DFT results

With PBE0@PBE, we obtain for Cd<sub>6</sub>Se<sub>5</sub>Te (R3, no. 146) a theoretical direct band gap of 2.115 eV.